Calculated properties

P42/nmc HfO2(101) on I-42d ZnSnSb2(101) by r2SCAN+rVV10 -> work of separation 0.61 J/m², shortest distance across 2.04 Å, interface dipole -0.22 eV
SrMg2Sb2 (0001)/GaAs (111)B by r2SCAN+rVV10 -> work of separation 1.19 J/m², shortest distance across 2.59 Å, interface dipole -1.61 eV
HfSiS (001)/LiCl (100) by r2SCAN+rVV10 (remark: this method failed a lab check: work of separation) -> work of separation 0.623 J/m²
Pt (110)/Y2O3 (110) by r2SCAN+rVV10 (remark: this method failed a lab check: work of separation) -> work of separation 1.88 J/m²
Im-3m Li(110) on I41/amd Sn(100) by r2SCAN+rVV10 -> work of separation 1.56 J/m², shortest distance across 2.76 Å, contact potential -0.787 eV
Cs2TeCl6 (100)/Si (100), fit 4 by r2SCAN+rVV10 -> work of separation 0.641 J/m², shortest distance across 2.10 Å, interface dipole -0.837 eV
RuAl(110) on NbO(110) (niobium monoxide structure) by r2SCAN+rVV10 (remark: this method failed its lab check) -> work of separation 3.55 J/m², work of adhesion (at most twice the metal's surface energy) 3.55 J/m², contact angle 72 degrees
PtGeSe (010)/TiCoSb (100) by r2SCAN+rVV10 -> work of separation 2.17 J/m², shortest distance across 2.54 Å, interface dipole 1.27 eV